Simulation summary

BaAgInF6 (P312), electrons by r2SCAN + spin-orbit coupling → S at carrier concentration 1e+18 cm⁻³ and T = 300 K -425 uV/K, S at carrier concentration 1e+19 cm⁻³ and T = 300 K -233 uV/K, S at carrier concentration 1e+20 cm⁻³ and T = 300 K -79 uV/K